Computed values

r2SCAN predicts that GaVO4 (gallium vanadate) in P2/c has a total spin moment of 0.00 μB per formula unit.
PBE+U gives Li4BaEu2Pb8 in C2/m (remark: another spin order may be lower) a total spin moment of 14.14 μB per formula unit.
r2SCAN+rVV10 predicts that KMnThSe4 in P21/m has a total spin moment of 0.00 μB per formula unit.
HSE06 predicts that RaSn2O5 in C2/c has a total spin moment of 0.00 μB per formula unit.
r2SCAN+U predicts that Fe3Sb2O10 in C2 has a total spin moment of 0.00 μB per formula unit.
r2SCAN gives Gd2MoO6 in C2/c (remark: the magnetic order is undecided) a total spin moment of 0.00 μB per formula unit.
r2SCAN gives Ba6Pt2In in C2/m a total spin moment of 0.65 μB per formula unit.
r2SCAN+rVV10 gives Cs2NiCrS4 in Fddd a total spin moment of 0.00 μB per formula unit.
HSE06 gives V2MoTe6 in P-6m2 (remark: another spin order may be lower) a total spin moment of 2.00 μB per formula unit.
r2SCAN gives Pd2AgSi in P4/mmm a total spin moment of 0.00 μB per formula unit.
r2SCAN+U+rVV10 gives Bi3CuO5 in P21/m a total spin moment of 0.00 μB per formula unit.
PBEsol+SOC predicts that Ta2Ti3C2N3 in P-6m2 (remark: another spin order may be lower) has a total spin moment of 0.53 μB per formula unit.